Sn$_{4}$SiSe$_{10}$ (space group P$\bar{3}$m1, #164) was studied in optB88-vdW, where its volume of the conventional unit cell equals 395.5 Å³ and its number of formula units Z equals 1.
Within r2SCAN, Sr$_{5}$La$_{19}$Bi$_{3}$S$_{29}$ (space group P1, #1) is found to have a volume of the conventional unit cell (56 atoms) of 1425 Å³.
B2 ScAg was studied in PBE, where its volume of the conventional unit cell equals 40.65 Å³ and its number of formula units Z equals 1.
Ti$_{4}$FeNi (space group P4/mmm, #123) was studied in PBEsol, where its volume of the conventional unit cell equals 83.13 Å³ and its number of formula units Z equals 1.
ZrTiRh$_{2}$ (space group P4/mmm, #123) was studied in r2SCAN, where its volume of the conventional unit cell equals 64.32 Å³, its number of atoms in the cell equals 4 and its volume per atom equals 16.08 Å³.
BaCuSnGe$_{2}$ (space group I4mm, #107) was studied in HISS, where its volume of the conventional unit cell (10 atoms) equals 231.7 Å³ and its volume per atom equals 23.17 Å³.
Within r2SCAN, Hf$_{2}$ZrS$_{6}$ (space group Cm, #8) is found to have a volume of the conventional unit cell (18 atoms) of 410.0 Å³.
Within r2SCAN, Sc$_{2}$Rh$_{5}$P$_{2}$ (space group P4/mmm, #123) is found to have a volume of the conventional unit cell (9 atoms) of 133.8 Å³ and a volume per atom of 14.87 Å³.
Within r2SCAN, Ag2MgGeTe4 (space group I-4) is found to have a volume of the conventional unit cell of 511.3 Å³ and a number of atoms in the cell of 16.
Within r2SCAN+U, MnInPuCl$_{6}$ (space group P$\bar{3}$1c, #163) is found to have a volume of the conventional unit cell (18 atoms) of 562.9 Å³.
Within r2SCAN, B20 CoSi (space group P2$_{1}$3, #198) is found to have a volume of the conventional unit cell of 84.24 Å³, a number of formula units Z of 4 and a volume per atom of 10.53 Å³.
In$_{3}$AlAs$_{3}$P (space group R3m, #160) was studied in GFN1-xTB (tight binding), where its volume of the conventional unit cell (hexagonal axes) equals 610.3 Å³ and its number of formula units Z equals 3.
Within r2SCAN, Be$_{2}$SnGeAs$_{4}$ (space group I$\bar{4}$, #82) is found to have a volume of the conventional unit cell (16 atoms) of 336.3 Å³.
Within r2SCAN, BaGe$_{5}$ (space group Imma, #74) is found to have a volume of the conventional unit cell of 571.7 Å³, a number of formula units Z of 4 and a volume per atom of 23.82 Å³.
Within r2SCAN, RbNa$_{2}$H$_{3}$ (space group Immm, #71) is found to have a volume of the conventional unit cell of 220.1 Å³, a number of atoms in the cell of 12 and a volume per atom of 18.34 Å³.
Ru$_{14}$B$_{9}$ (space group P6$_{3}$/mmc, #194) was studied in r2SCAN, where its volume of the conventional unit cell equals 499.6 Å³ and its number of atoms in the cell equals 46.
Mg$_{2}$SSe (space group P3m1, #156) was studied in PET-OMat-S (machine-learned potential), where its volume of the conventional unit cell equals 99.84 Å³ and its number of formula units Z equals 1.
TlGa$_{7}$Al$_{24}$N$_{32}$ (space group Cm, #8) was studied in r2SCANh, where its volume of the conventional unit cell equals 1373 Å³, its number of formula units Z equals 2 and its volume per atom equals 10.73 Å³.
Within PBEsol, Cs$_{5}$AuAsP (space group R3m, #160) is found to have a volume of the conventional unit cell (hexagonal axes) of 896.7 Å³ and a number of formula units Z of 3.
Within PBE, LaYSc$_{2}$O$_{6}$ (space group P$\bar{3}$m1, #164) is found to have a volume of the conventional unit cell (10 atoms) of 145.2 Å³ and a volume per atom of 14.52 Å³.
tetragonal spinel MnV$_{2}$O$_{4}$ (space group I4$_{1}$/amd, #141) was studied in r2SCAN, where its volume of the conventional unit cell (Z = 4) equals 304.4 Å³ and its volume per atom equals 10.87 Å³.
Within r2SCAN+rVV10, Hg4SiO4 (space group P-1) is found to have a volume of the conventional unit cell (Z = 2) of 310.0 Å³.
Within PBEsol, Ag2PbTe3 (space group Cm) is found to have a volume of the conventional unit cell (Z = 2) of 400.6 Å³.
Within r2SCAN, TaSi (space group P2$_{1}$3, #198) is found to have a volume of the conventional unit cell (8 atoms) of 126.2 Å³.
tetragonal Cu$_{2}$CdGeSe$_{4}$ was studied in PBEsol+D3(BJ), where its volume of the conventional unit cell (16 atoms) equals 351.5 Å³.
MoWC$_{2}$ (space group P6$_{3}$/mmc, #194) was studied in PBEsol, where its volume of the conventional unit cell equals 82.22 Å³ and its number of formula units Z equals 2.
B11 TiAg (space group P4/nmm) was studied in r2SCAN, where its volume of the conventional unit cell (Z = 2) equals 68.66 Å³.
Within r2SCAN+rVV10, GeTeSe$_{4}$ (space group P1, #1) is found to have a volume of the conventional unit cell (24 atoms) of 746.6 Å³.
zinc-blende AlAs (space group F$\bar{4}$3m, #216) was studied in LDA, where its volume of the conventional unit cell equals 178.4 Å³, its number of formula units Z equals 4 and its volume per atom equals 22.30 Å³.
Within r2SCAN, GaSeS (space group Pmna, #53) is found to have a volume of the conventional unit cell of 292.3 Å³ and a number of atoms in the cell of 12.
MgZn$_{5}$O$_{6}$ (space group C222, #21) was studied in rigid-ion Morse (force field), where its volume of the conventional unit cell (Z = 2) equals 281.5 Å³ and its volume per atom equals 11.73 Å³.
TiO$_{2}$ (space group P4$_{2}$/nmc, #137) was studied in PBE, where its volume of the conventional unit cell (6 atoms) equals 61.14 Å³.